Computed values

Calculations on rhombohedral ordered LiHg0.5Cd0.5I3 in R3 with r2SCAN+rVV10 yield a distance to the convex hull of 32 meV per atom, a cohesive energy of 2.23 eV per atom, a density of 5.42 g cm⁻³ and a DFT+SOC formation energy of -0.817 eV per atom.